DFT results

With HSE06+D3, we obtain for CdGa2SeS3 [P2] a net magnetic moment of 0.00 μB/formula unit.
With r2SCAN+U, we obtain for CuSeO3 (copper selenite) [P21/c, no. 14] a total spin moment of 0.00 μB per formula unit.